When Ba3Pt3Zn2 (space group Cmcm) is calculated with r²SCAN, the ε<sub>1</sub> at 633 nm is 1.4 and the imaginary part of the dielectric constant at a wavelength of 633 nm is 13.
When C20H20AsF6O4S8 (space group P-1) is calculated with r²SCAN+rVV10, the E<sub>f</sub> is -0.37 eV/atom.
When CuAuB<sub>2</sub>S<sub>4</sub> (space group P1, #1) is calculated with PET-OMat-S (machine-learned potential), the E<sub>f</sub> is -0.19 eV/atom.
We ran LAK on beta-molybdenum monoboride (+0.5% biaxial strain in the (010) plane) and found that its density of states N(E) averaged over approximately E<sub>F</sub> ± 0.2 eV is 0.425 states/eV per atom, its mean Fermi velocity ⟨v<sub>F</sub>⟩ is 6.000 10⁵ m/s, its E(ε) − E(0) is 0.824 meV/atom and its average in-plane normal stress (+ tensile, − compressive) is 2.650 GPa.
In the lab, InTe (Fm-3m) shows a bulk modulus of 69.7 GPa (6-coordinate). We ran r²SCAN on rock-salt indium(II) telluride and found that its bulk modulus K is 46 GPa.
When the interface between Gd<sub>3</sub>Si<sub>5</sub> and Si(110), with In segregation is calculated with r²SCAN, the interfacial energy is 1.08 J m⁻².
We ran r²SCAN on CoPTe (space group Pmn21) and found that its onset of interband transitions is 0.91 eV, its solar-weighted absorptance of an optically thick sample is 50 %, its light transmittance τ<sub>v</sub> of a 10 nm layer is 17 %, its hyperbolic bandwidth is 0.00 eV and its average interband dielectric loss factor ε″ over the 800–2500 nm band is 5.7.
When a Nb-on-Ga substitution in ZnInGaO<sub>4</sub> (IGZO) (space group R3m, #160) is calculated with DD-RSH-CAM (remark: further charges may be stable), the (+2/+1) level relative to the valence band maximum is 3.80 eV and the (+2/+1) level's depth below the conduction band minimum is 0.67 eV.
When PdAg<sub>3</sub>N (space group Pm-3m, #221) is calculated with OFR2, the E<sub>f</sub> is 0.43 eV/atom.
We ran r²SCAN on BaWF<sub>6</sub> (space group Fm-3m, #225) and found that its lowest q = 0 optical phonon frequency ν<sub>opt</sub> (minus sign if imaginary) is 23.85 1/cm.
We ran PET-OMat-S (machine-learned potential) on CaCoRuGe2 (space group I-4m2) and found that its lowest q = 0 optical phonon frequency ν<sub>opt</sub> (minus sign if imaginary) is 131.2 1/cm.
When RuAg<sub>2</sub>Zn<sub>5</sub> (space group I4/mmm, #139) is calculated with r²SCAN, the CIE 1976 lightness is 74, the CIE 1976 a* coordinate is 4, the CIELAB b* is -5 and the chroma (C*<sub>ab</sub>) is 7.
When PuBrCl<sub>2</sub> (space group Cc, #9) is calculated with r²SCAN+U, the net magnetization is 1.25 Bohr magnetons per atom.
We ran r²SCAN on LaPdCu (space group P-6m2, #187) and found that its ρλ product along the least favorable axis is 22.0 ×10⁻¹⁶ Ω m².
When La<sub>6</sub>CoNiSn<sub>2</sub> (space group I4/mmm, #139) is calculated with r²SCAN, the R at λ = 450 nm is 54 %, the R at λ = 550 nm is 48 %, the R at λ = 633 nm is 47 % and the R at λ = 650 nm is 48 %.
We ran r²SCAN on KNa<sub>2</sub>BO<sub>3</sub> (space group Pmmn, #59) (at 300 K) and found that its a-axis phonon thermal conductivity κ<sub>ph</sub> is 2.6 W m-1 K-1 and its lattice thermal conductivity along [001] is 2.1 W m-1 K-1.